Computed values

Compound  Symmetry  System  Functional  Instantaneous local moment along one axis by DMFT on the frontier bands [μB]
CrF<sub>5</sub>  #57  bands: r2scan, kelvin: 600  r2SCAN+DMFT on the frontier bands at 600 K  1